Calculated properties

Rh₇Hf₄Ge₆ in Im-3m by r²SCAN => density of states at the Fermi energy including spin-orbit interaction 0.29 per eV per atom
AgCa₂O₃ in Immm by r²SCAN => theoretical E_g 0.00 eV
CuKF₅ in Immm by r²SCAN => hole effective mass along the a axis 0.21 m_e, effective hole mass along the crystallographic c axis 16 m_e, m_h* along b 28 m_e
BaInBO₃F₂ in P6₃/m by r²SCAN => phonon contribution to the Helmholtz free energy (T = 50 K) 72 meV per atom, phonon contribution to the Helmholtz free energy (T = 100 K) 69 meV per atom, phonon contribution to the Helmholtz free energy (T = 200 K) 56 meV per atom, phonon contribution to the Helmholtz free energy (T = 298 K) 35 meV per atom, phonon contribution to the Helmholtz free energy (T = 600 K) -64 meV per atom, phonon contribution to the Helmholtz free energy (T = 1000 K) -249 meV per atom
Bi₂GaBa in C2/c by r2SCAN+rVV10 => electric field gradient V_zz at Ba -2.59 ×10²¹ V/m², asymmetry parameter of the electric field gradient at Ba 0.40, modulus of the barium nuclear quadrupole coupling e²Qq/h 14.8 MHz, highest Ba NQR frequency 7.58 MHz, electric field gradient V_zz at Ga 1.50 ×10²¹ V/m², asymmetry parameter of the electric field gradient at Ga 0.76
scandium tellurate in P321 by HSE => theoretical E_g 4.96 eV
Ag2Al3 in R-3m by r²SCAN => interband part of Im ε(ω) at a photon energy of 0.5 eV 128, interband part of Im ε(ω) at a photon energy of 0.75 eV 103, interband part of Im ε(ω) at a photon energy of 1 eV 71, interband part of Im ε(ω) at a photon energy of 1.25 eV 41, interband part of Im ε(ω) at a photon energy of 1.5 eV 31, interband part of Im ε(ω) at a photon energy of 2 eV 21
VTi₃LaN₅ (0 0 1) in Pmmn by r²SCAN => work function Φ 2.00 eV
ZnMg₆O₇ in I4/mmm by HSE => theoretical direct band gap 5.572 eV
Er₂CeK₂S₆ in C2/m by HSE (remark: 4f levels left out) => theoretical E_g 2.54 eV
Ag2PbNpI8 in P-1 by r2SCAN+U => modulus of the Np atomic spin moment with SO coupling 3.06 μ_B
LaICl₂ in P2₁/m by r2SCAN+rVV10 shifted to the HSE06 gap => refractive index for 589 nm light polarised parallel to the a-axis 2.07, index of refraction for b-polarized light (589 nm) 2.14, index of refraction at 589 nm for light polarized perpendicular to the ab-plane 2.15
RhDyGe₂ in Immm by r²SCAN => orbital-resolved DOS at E_F for Dy 5d (eV⁻¹ per Dy atom) 0.32, orbital-resolved DOS at E_F for Rh 4d (eV⁻¹ per Rh atom) 0.26, orbital-resolved DOS at E_F for Ge 4s (eV⁻¹ per Ge atom) 0.021, orbital-resolved DOS at E_F for Ge 4p (eV⁻¹ per Ge atom) 0.16
Pd₂B in Pnnm by MACE-MPA-0 (machine-learned potential) => bulk modulus K 186 GPa
AlMn₃V₂ in Cmmm by r²SCAN => first-neighbor distance r(V–Mn) 2.57 Å, first-neighbor distance r(Mn–Al) 2.61 Å
InAuPdBa in R3m by r²SCAN => reflectance at 450 nm 44 %, reflectance at 550 nm 53 %, reflectance at 633 nm 61 %, reflectance at 650 nm 62 %